With DFT (r2SCAN), we obtain for V2MoPd (P4/nmm) an energy above the ground-state hull of 18 meV per atom, an E_coh of 4.95 eV atom⁻¹, a DOS at the Fermi level of 0.70 per eV per atom, a band-structure Sommerfeld coefficient γ_band of 6.64 mJ/(mol K²) and a calculated density of 8.86 g cm⁻³.
With DFT (r2SCAN), we obtain for Zr2TiNi4As4 (Pm) an energy above the ground-state hull of 48 meV per atom, an E_coh of 5.00 eV atom⁻¹, a DOS at the Fermi level of 0.22 per eV per atom, a band-structure Sommerfeld coefficient γ_band of 5.8 mJ/(mol K²) and a calculated density of 7.39 g cm⁻³.
Calculations on Mn3Cr3Te8 (R-3m) with r²SCAN+rVV10 yield an energy above the ground-state hull of 15 meV per atom, an E_coh of 3.46 eV atom⁻¹, a DOS at the Fermi level of 0.21 per eV per atom, a band-structure Sommerfeld coefficient γ_band of 6.9 mJ/(mol K²), a calculated density of 5.85 g cm⁻³ and a SOC-corrected formation energy of -0.473 eV atom⁻¹.
Calculations on MnIr5Al6 (Cmmm) with DFT (r2SCAN) yield an energy above the ground-state hull of 41 meV per atom, an E_coh of 5.93 eV atom⁻¹, a DOS at the Fermi level of 0.19 per eV per atom, a band-structure Sommerfeld coefficient γ_band of 5.3 mJ/(mol K²), a calculated density of 12.32 g cm⁻³ and a SOC-corrected formation energy of -0.880 eV atom⁻¹.
With DFT (r2SCAN), we obtain for La4RhSn8 (Pmm2) an energy above the ground-state hull of 32 meV per atom, an E_coh of 4.38 eV atom⁻¹, a DOS at the Fermi level of 0.51 per eV per atom, a band-structure Sommerfeld coefficient γ_band of 15.6 mJ/(mol K²), a calculated density of 7.20 g cm⁻³ and a SOC-corrected formation energy of -0.746 eV atom⁻¹.
Calculations on Co2In2Ga (Immm) with DFT (r2SCAN) yield an energy above the ground-state hull of 69 meV per atom, an E_coh of 3.43 eV atom⁻¹, a DOS at the Fermi level of 0.34 per eV per atom, a band-structure Sommerfeld coefficient γ_band of 4.00 mJ/(mol K²) and a calculated density of 8.59 g cm⁻³.
Calculations on Rh3PtSn4 (Pm) with DFT (r2SCAN) yield an energy above the ground-state hull of 0.0 meV per atom, an E_coh of 4.91 eV atom⁻¹, a DOS at the Fermi level of 0.37 per eV per atom, a band-structure Sommerfeld coefficient γ_band of 6.96 mJ/(mol K²), a calculated density of 10.67 g cm⁻³ and a SOC-corrected formation energy of -0.515 eV atom⁻¹.
With DFT (r2SCAN), we obtain for Na3MnZr2Se6 (C2/m) an energy above the ground-state hull of 15 meV per atom, an E_coh of 4.18 eV atom⁻¹, a DOS at the Fermi level of 0.30 per eV per atom, a band-structure Sommerfeld coefficient γ_band of 8.4 mJ/(mol K²) and a calculated density of 4.73 g cm⁻³.
Calculations on Mn22SiC6 (Fm-3m) with DFT (r2SCAN) yield an energy above the ground-state hull of 86 meV per atom, an E_coh of 4.20 eV atom⁻¹, a DOS at the Fermi level of 0.70 per eV per atom, a band-structure Sommerfeld coefficient γ_band of 47.6 mJ/(mol K²) and a calculated density of 7.11 g cm⁻³.
Calculations on NiIr (Cm) with DFT (r2SCAN) yield an energy above the ground-state hull of 73 meV per atom, an E_coh of 5.84 eV atom⁻¹, a DOS at the Fermi level of 1.22 per eV per atom, a band-structure Sommerfeld coefficient γ_band of 5.74 mJ/(mol K²), a calculated density of 16.5 g cm⁻³ and a SOC-corrected formation energy of 0.040 eV atom⁻¹.
With DFT (r2SCAN), we obtain for TaNb2W (P4/mmm) an energy above the ground-state hull of 41 meV per atom, an E_coh of 7.21 eV atom⁻¹, a DOS at the Fermi level of 1.07 per eV per atom, a band-structure Sommerfeld coefficient γ_band of 10.08 mJ/(mol K²), a calculated density of 13.13 g cm⁻³ and a SOC-corrected formation energy of -0.006 eV atom⁻¹.
With DFT (r2SCAN), we obtain for La3CoGa3Si2 (P-62m) an energy above the ground-state hull of 182 meV per atom, an E_coh of 4.41 eV atom⁻¹, a DOS at the Fermi level of 0.28 per eV per atom, a band-structure Sommerfeld coefficient γ_band of 6.03 mJ/(mol K²) and a calculated density of 6.32 g cm⁻³.
Experimentally, CrCoNi (fcc, Fm-3m) has a density of 8.295 g/cm³ (polycrystal). With DFT (r2SCAN), we obtain for CrCoNi (Imm2) an energy above the ground-state hull of 158 meV per atom, an E_coh of 4.15 eV atom⁻¹, a DOS at the Fermi level of 0.81 per eV per atom, a band-structure Sommerfeld coefficient γ_band of 5.73 mJ/(mol K²) and a calculated density of 8.32 g cm⁻³.
With DFT (r2SCAN), we obtain for Zr2RuAu (P4/mmm) an energy above the ground-state hull of 79 meV per atom, an E_coh of 5.86 eV atom⁻¹, a DOS at the Fermi level of 0.77 per eV per atom, a band-structure Sommerfeld coefficient γ_band of 7.24 mJ/(mol K²), a calculated density of 10.69 g cm⁻³ and a SOC-corrected formation energy of -0.598 eV atom⁻¹.
With DFT (r2SCAN), we obtain for Sr2PtGe3 (Fmmm) an energy above the ground-state hull of 0.0 meV per atom, an E_coh of 4.31 eV atom⁻¹, a DOS at the Fermi level of 0.33 per eV per atom, a band-structure Sommerfeld coefficient γ_band of 4.68 mJ/(mol K²), a calculated density of 6.64 g cm⁻³ and a SOC-corrected formation energy of -0.817 eV atom⁻¹.
Calculations on Ba2Ga3Si2 (C2/m) with DFT (r2SCAN) yield an energy above the ground-state hull of 102 meV per atom, an E_coh of 3.55 eV atom⁻¹, a DOS at the Fermi level of 0.42 per eV per atom, a band-structure Sommerfeld coefficient γ_band of 6.93 mJ/(mol K²) and a calculated density of 4.98 g cm⁻³.
Calculations on Ba2Au4GaSn3 (P-4m2) with DFT (r2SCAN) yield an energy above the ground-state hull of 4 meV per atom, an E_coh of 3.67 eV atom⁻¹, a DOS at the Fermi level of 0.44 per eV per atom, a band-structure Sommerfeld coefficient γ_band of 10.4 mJ/(mol K²), a calculated density of 9.67 g cm⁻³ and a SOC-corrected formation energy of -0.643 eV atom⁻¹.
With r²SCAN+rVV10, we obtain for Rb2Ni2USe4 (P-1) an energy above the ground-state hull of 30 meV per atom, an E_coh of 4.25 eV atom⁻¹, a DOS at the Fermi level of 0.27 per eV per atom, a band-structure Sommerfeld coefficient γ_band of 5.67 mJ/(mol K²), a calculated density of 6.14 g cm⁻³ and a SOC-corrected formation energy of -1.105 eV atom⁻¹.
With DFT (r2SCAN), we obtain for BaAu5Ga2 (Pnma) an energy above the ground-state hull of 0.0 meV per atom, an E_coh of 3.62 eV atom⁻¹, a DOS at the Fermi level of 0.31 per eV per atom, a band-structure Sommerfeld coefficient γ_band of 5.92 mJ/(mol K²), a calculated density of 12.63 g cm⁻³ and a SOC-corrected formation energy of -0.515 eV atom⁻¹.
With DFT (r2SCAN), we obtain for Ca2ZrTaN4 (P2/m) an energy above the ground-state hull of 7 meV per atom, an E_coh of 6.23 eV atom⁻¹, a DOS at the Fermi level of 0.20 per eV per atom, a band-structure Sommerfeld coefficient γ_band of 3.68 mJ/(mol K²), a calculated density of 6.73 g cm⁻³ and a SOC-corrected formation energy of -1.607 eV atom⁻¹.
In experiments on SrAg5 (P6/mmm), the density is 8.16 g/cm³ (hexagonal). Calculations on SrAg5 (P6/mmm) with DFT (r2SCAN) yield an energy above the ground-state hull of 0.0 meV per atom, an E_coh of 2.87 eV atom⁻¹, a DOS at the Fermi level of 0.38 per eV per atom, a band-structure Sommerfeld coefficient γ_band of 5.28 mJ/(mol K²) and a calculated density of 8.02 g cm⁻³.
With DFT (r2SCAN), we obtain for SrAlGe (P63/mmc) an energy above the ground-state hull of 0.0 meV per atom, an E_coh of 3.65 eV atom⁻¹, a DOS at the Fermi level of 0.44 per eV per atom, a band-structure Sommerfeld coefficient γ_band of 3.09 mJ/(mol K²) and a calculated density of 4.07 g cm⁻³.
With DFT (r2SCAN), we obtain for TiNb3Ir4 (P4/mmm) an energy above the ground-state hull of 5 meV per atom, an E_coh of 7.25 eV atom⁻¹, a DOS at the Fermi level of 0.69 per eV per atom, a band-structure Sommerfeld coefficient γ_band of 13.04 mJ/(mol K²), a calculated density of 14.57 g cm⁻³ and a SOC-corrected formation energy of -0.681 eV atom⁻¹.
With DFT (r2SCAN), we obtain for La2SnO2 (I4/mmm) an energy above the ground-state hull of 0.0 meV per atom, an E_coh of 6.10 eV atom⁻¹, a DOS at the Fermi level of 0.31 per eV per atom, a band-structure Sommerfeld coefficient γ_band of 3.60 mJ/(mol K²), a calculated density of 5.95 g cm⁻³ and a SOC-corrected formation energy of -2.749 eV atom⁻¹.